Computed values

MnNd4OSe6 (space group P63mc); r²SCAN; c_V(298 K): 0.254 J g⁻¹ K⁻¹
PSiZn (space group C2/m), free carriers (electrons); r²SCAN+SOC (remark: The undoped crystal's own electrons and holes change the coefficient by 10 μV/K or more up to 10¹⁹ per cm³ at 300 K, up to 10¹⁹ at 600 K and up to 10²⁰ at 900 K, and the second set's often at heavier doping and lower temperature too. Those values hang on the overlap, and on giving electrons and holes the same relaxation time. r2SCAN can close a real gap. HSE06 gives these bands a gap of 0.37 eV); Seebeck coefficient at 900 K and a carrier concentration of 1e+18 cm⁻³: -42 μV K⁻¹; Seebeck coefficient at 900 K and a carrier concentration of 1e+19 cm⁻³: -61 μV K⁻¹; Seebeck coefficient at 900 K and a carrier concentration of 1e+20 cm⁻³: -157 μV K⁻¹; Seebeck coefficient at 900 K and a carrier concentration of 1e+21 cm⁻³: -110 μV K⁻¹
La4PSeTe2 (space group P2/m); PBEsol; cell volume per atom: 29.7 Å³ per atom
trigonal La2O3(0001) covered by cubic V3Sb(111); r²SCAN+rVV10 (remark: this method failed a lab check: work of separation); ideal work of separation: 2.58 J m-2
Al3Ni2Ru (space group P4/mmm), Mössbauer signal from 99Ru nuclei; r²SCAN; δ_IS (Ru, rel. to Ru metal): -0.38 mm/s; Ru quadrupole coupling constant: 0.38 mm/s; V_zz at the Ru nucleus: 4.96 ×10²¹ V/m²; electric field gradient asymmetry η at the ruthenium nucleus: 0.00
Ge0.881Si0.119O2 (space group P42/mnm), random alloy; r²SCAN; alloy formation energy relative to the end members: 9.0 meV per atom; interaction parameter of mixing Ω_mix: 0.258 eV per shared site; density ρ: 6.03 g/cm³; relative volume of mixing ΔV_mix/V_Vegard: 0.0 %
ClCsSe3 (space group R3m); PBEsol (remark: doubtful); harmonic mean of the directional hole effective masses: 2.731 m0
BiGaIr2S6 (space group P21/m), interstitial H, in the growth that favours it most; r²SCAN with HSE06 band edges; energy of defect formation with the Fermi level at the gap centre: 1.54 eV
CaSn2O5 (space group C2/c); HSE06; computed VBM–CBM gap: 3.31 eV
AsBaNa (space group F-43m); PET-OMat-S (machine-learned potential); shear modulus (VRH average): 9.99 GPa; Young's modulus (Voigt–Reuss–Hill average): 26.39 GPa; C11: 46.63 GPa; C12: 13.47 GPa; C44: 7.03 GPa; ν_H: 0.321
Co2HfMn2Zn (space group P-4m2), superlattice period 2 + 2; PBEsol; magnetic moment: 0.67 μB/atom
K2O6Rh2Sn (space group C2/m); r²SCAN shifted to the HSE06 gap; zero-frequency electronic refractive index: 2.06; ε_inf: 4.24; RI at 589 nm: 2.12; birefringence in the long-wavelength limit: 0.260; birefringence Δn at 589 nm: 0.300; V-number: 22
Cu2GdO4 (space group C2/c); r²SCAN; formation energy from the elements: -1.86 eV atom⁻¹
AgZn2InS4 (space group Pmn21), (110) surface; the study of adsorption in HSE06+D4 (starting from r²SCAN's structures); adsorption energy ΔE_O calculated with HSE06+D4: 2.39 eV; adsorption energy ΔE_S calculated with HSE06+D4: 0.87 eV; E_ads(O) − E_ads(S) (HSE06+D4): 1.52 eV
CGe11Mn11NaO36 (space group P1); HSE06; formation energy from the elements: -1.79 eV atom⁻¹
CuKPuS3 (space group Cmcm); r²SCAN; Pu-projected spin moment magnitude from a calculation with spin-orbit coupling: 3.91 Bohr magnetons; total spin moment (SOC included): 3.86 μB per formula unit
HfO3Sn (space group R-3); HSE06; computed VBM–CBM gap: 3.03 eV
FePt (space group Pmma); r²SCAN; magnetisation μ_0M: 1.51 T; spin polarization at E_F: -51 % [experimental value: FePt (L1_0, P4/mmm): saturation magnetisation = 1.433 T (298 K)]
GeZr (space group Fm-3m); r²SCAN; ratio of absorption cross-section to particle volume for a small sphere suspended in water at wavelengths of 400 to 700 nm: 14 μm²/μm³; ratio of absorption cross-section to particle volume for a small sphere suspended in water at wavelengths of 700 to 1350 nm: 4.8 μm²/μm³
Hf2TaNbGe2 (space group Immm), (001) surface, 14.7 Å film; r²SCAN; work function φ: 3.16 eV
amorphous Al2O3/HfRu interface; r²SCAN with HSE06 band edges (remark: a learned potential made the glass; doubtful); p-type Schottky barrier: 4.73 eV
O2Te4V3 (space group C2/m); r²SCAN+rVV10; V 3d contribution to N(E_F) in states per eV per V atom: 1.00; O 2p contribution to N(E_F) in states per eV per O atom: 0.14; Te 5s contribution to N(E_F) in states per eV per Te atom: 0.009; Te 5p contribution to N(E_F) in states per eV per Te atom: 0.23
C14H24Ge2 (space group C2/m); MVS (remark: doubtful); harmonic mean of the directional hole effective masses: 6.630 m0
AlGaSc6Si4 (space group C2/m); HSE06; formation energy from the elements: -0.76 eV atom⁻¹